Computed values

1. AgCuSiTe3 (Cc): r2SCAN+rVV10 cell volume V 662.9 Å³, number of atoms in the cell 24, volume per atom 27.62 Å³
2. Mg7ZnSn4 (P-43m): PBEsol+D3(BJ) unit cell volume 289.5 Å³, number of formula units Z 1
3. PdSnF8 (I4/mmm): r2SCAN+rVV10 conventional cell volume 409.2 Å³, number of formula units Z 2, volume per atom 20.46 Å³
4. ThRuAsN (P4/nmm): r²SCAN conventional cell volume (8 atoms) 143.8 Å³
5. EuMgF4 (Cmcm): r²SCAN unit cell volume 322.1 Å³, number of atoms in the cell 24
6. PtAg5 (P4/mmm): PET-OMAD-S (machine-learned potential) unit cell volume (6 atoms) 97.50 Å³, volume per atom 16.25 Å³
7. ZrNi4In (F-43m): r²SCAN volume of the unit cell (Z = 4) 323.0 Å³
8. BaPb2P2 (R-3m): r²SCAN unit cell volume (hexagonal axes) 470.2 Å³, number of formula units Z 3
9. HfZr2N3 (P-3m1): r²SCAN cell volume (6 atoms) 71.46 Å³, volume per atom 11.91 Å³
10. Pb2CdO3 (I4/mmm): vdW-DF-C09 volume of the unit cell (Z = 2) 197.4 Å³
11. bismuth oxyfluoride (P63mc): GGA-PBEsol volume of the conventional unit cell 83.68 Å³, number of atoms in the cell 6, volume per atom 13.95 Å³
12. SrPd2In (P63/mmc): PET-OMat-S (machine-learned potential) cell volume 193.3 Å³, number of atoms in the cell 8